Simulation summary

* BaHOBr (P63mc): r²SCAN static relative permittivity 6.8
* SbBO3 (Cc): r2SCAN and r2SCAN+rVV10 static relative permittivity 7.7
* Rb2Ti4O9 (C2/m): r²SCAN static relative permittivity 18.6
* samarium arsenate (SmAsO4) (I41/a): r²SCAN static relative permittivity 12.1
* Cs2RbRhF6 (cesium rubidium rhodium fluoride) (R-3): GGA-PBEsol static relative permittivity 8.6
* BaCuAs (P-6m2): r2SCAN and r2SCAN+rVV10 static relative permittivity 18.6
* BaAl2O4 (P-31m): r2SCANh static relative permittivity 11.6
* CdMg5S5Se (P3m1): GGA-PBEsol static relative permittivity 7.3
* La2SiO5 (P21/c): r2SCAN0 static relative permittivity 13.3
* RbSc2Cl7 (rubidium scandium chloride) (Cmmm): r2SCAN+D3(BJ)-ATM static relative permittivity 12.5
* hexagonal yttrium indium oxide (P63cm): LDA static relative permittivity 12.6 [experimental value: static permittivity 10 (hexagonal, 298 K, impedance analysis)]
* Sc3IrO6 (scandium iridium oxide) (R-3): r²SCAN static relative permittivity 14.0
* ScAsS3Se (P1), on the lattice of GaAsS3Se: GGA-PBEsol static relative permittivity 14.4
* cadmium telluromolybdate (CdMoTeO6) (P-421m): r2SCAN and r2SCAN+rVV10 static relative permittivity 23.1
* InAl3N4 (indium aluminum nitride) (Cm): r²SCAN static relative permittivity 9.1
* Zn5STe4 (I-4): SG4 static relative permittivity 11.2